DFT results

compound; symmetry; method; unit cell volume [Å³]; number of formula units Z; volume per atom [Å³]
Cu₃Sc₃SiSe₈; P4̄; r2SCAN meta-GGA; 369.3; 1; 24.62